## beta-H2CdO2
DFT-LDA results
cell volume: 46.02 Å³
number of atoms in the cell: 5
volume per atom: 9.204 Å³

## CaLa2SnO6 (R-3)
r2SCAN meta-GGA results
volume of the conventional unit cell (hexagonal axes, 30 atoms): 434.1 Å³
volume per atom: 14.47 Å³